DFT results

PET-OMat-S (machine-learned potential) predicts that Rh<sub>2</sub>PtAl intermetallic (P4/mmm, No. 123) has a unit cell volume (4 atoms) of 57.38 Å³.

DFT-LDA gives HfZr3Pd2 (P4mm) a unit cell volume of 112.7 Å³ and a number of atoms in the cell of 6.

MACE-MPA-0 (machine-learned potential) gives RuRh<sub>2</sub>Pd intermetallic (P4/mmm, No. 123) a unit cell volume of 57.40 Å³ and a number of atoms in the cell of 4.

r2SCAN meta-GGA gives lithium thorium sulfide (LiTh<sub>2</sub>S<sub>3</sub>) (P-3m1, No. 164) a unit cell volume (6 atoms) of 134.3 Å³.

rev-vdW-DF2 predicts that titanium bromide (TiBr<sub>2</sub>) (Cm, No. 8) (remark: doubtful: it relaxed to a cell whose proportions differ from the given one's by over 8%) has a unit cell volume of 135.5 Å³ and a number of atoms in the cell of 6.

PBE+U predicts that potassium neodymium vanadium oxide (KNdV<sub>3</sub>O<sub>8</sub>) (R-3, No. 148) has a unit cell volume (hexagonal axes, 78 atoms) of 1119 Å³.

r2SCAN meta-GGA predicts that Be<sub>2</sub>Si<sub>2</sub>N<sub>3</sub>Sb (C2, No. 5) has a unit cell volume of 220.5 Å³, a number of atoms in the cell of 16 and a volume per atom of 13.78 Å³.

PET-OMat-S (machine-learned potential) gives Ti2NbMoSi8 (C222) a unit cell volume of 339.6 Å³ and a number of formula units Z of 2.

r2SCAN meta-GGA predicts that L10 NiPd has a unit cell volume (Z = 1) of 25.80 Å³.

r2SCAN meta-GGA gives La5Sn3 (P63/mcm) a unit cell volume of 556.3 Å³ and a number of formula units Z of 2.

PET-OMat-S (machine-learned potential) gives titanium hafnium nitride (TiHfN<sub>2</sub>) (P-6m2, No. 187) a unit cell volume of 50.55 Å³ and a number of formula units Z of 1.

PW91 predicts that NbW<sub>3</sub> intermetallic (Cmmm, No. 65) has a unit cell volume (8 atoms) of 132.8 Å³.

DFT-LDA gives HfIn2F8 (C2/m) a unit cell volume (Z = 2) of 354.2 Å³.

r2SCAN meta-GGA gives ordered In<sub>0.6</sub>Ga<sub>0.4</sub>P (I-4m2, No. 119) a unit cell volume (20 atoms) of 469.2 Å³.

r2SCAN meta-GGA gives RuSe2 (Pa-3) a unit cell volume (12 atoms) of 212.9 Å³.

rev-vdW-DF2 gives Sn2S3Te (P-3m1) a unit cell volume (12 atoms) of 311.7 Å³.

DFT (PBEsol) predicts that RbAuSe<sub>2</sub>O<sub>8</sub> (P-1, No. 2) has a unit cell volume of 200.0 Å³, a number of atoms in the cell of 12 and a volume per atom of 16.67 Å³.

MACE-MPA-0 (machine-learned potential) gives MnCoPdPt intermetallic (Pmm2, No. 25) (remark: not the ground state) a unit cell volume of 56.76 Å³ and a number of formula units Z of 1.

DFT (PBEsol) predicts that Ga<sub>4</sub>Al<sub>3</sub>N<sub>5</sub>P<sub>2</sub> (Cm, No. 8) has a unit cell volume (28 atoms) of 369.2 Å³.

PET-MAD-S 1.6 (machine-learned potential) predicts that KNa2P (R3m) has a unit cell volume (hexagonal axes, Z = 3) of 369.1 Å³.

DFT (PBEsol) gives Y<sub>12</sub>AlSn<sub>3</sub> intermetallic (P4/mmm, No. 123) a unit cell volume (16 atoms) of 426.4 Å³.

r2SCAN meta-GGA gives hafnium carbide (Hf<sub>3</sub>C<sub>2</sub>) (C2/m, No. 12) a unit cell volume of 298.2 Å³, a number of atoms in the cell of 20 and a volume per atom of 14.91 Å³.

DFT (PBEsol) predicts that Ca<sub>2</sub>SiO<sub>4</sub> (Pbam, No. 55) has a unit cell volume of 153.4 Å³, a number of formula units Z of 2 and a volume per atom of 10.96 Å³.

r2SCAN meta-GGA gives zinc iodide (ZnI<sub>2</sub>) (P1, No. 1) a unit cell volume of 455.0 Å³ and a number of atoms in the cell of 12.

r2SCAN+U predicts that lanthanum vanadium oxide (La<sub>2</sub>VO<sub>5</sub>) (P2<sub>1</sub>/c, No. 14) has a unit cell volume of 492.8 Å³ and a number of atoms in the cell of 32.

PET-MAD-S 1.6 (machine-learned potential) predicts that In2SeS (P2/m) (remark: doubtful: it relaxed to a cell whose proportions differ from the given one's by over 8%) has a unit cell volume of 208.8 Å³ and a number of atoms in the cell of 8.

r2SCAN+rVV10 gives lithium mercury gallium bromide (Li<sub>2</sub>HgGa<sub>2</sub>Br<sub>6</sub>) (P-1, No. 2) a unit cell volume (11 atoms) of 349.9 Å³.

r2SCAN meta-GGA gives Cs2RbAlF6 (Fm-3m) a unit cell volume of 736.9 Å³, a number of atoms in the cell of 40 and a volume per atom of 18.42 Å³.

AM05 predicts that HfTiMn<sub>4</sub> intermetallic (F-43m, No. 216) has a unit cell volume of 308.1 Å³, a number of formula units Z of 4 and a volume per atom of 12.84 Å³.

rVV10 gives PdCuBr6 (C2/m) a unit cell volume of 439.5 Å³, a number of atoms in the cell of 16 and a volume per atom of 27.47 Å³.

DFT (PBE) predicts that lutetium iridium boride (LuIr<sub>3</sub>B<sub>2</sub>) (P6/mmm, No. 191) has a unit cell volume (Z = 1) of 80.38 Å³.

r2SCAN+U gives V3O5 (P-1) a unit cell volume (16 atoms) of 164.8 Å³ and a volume per atom of 10.30 Å³.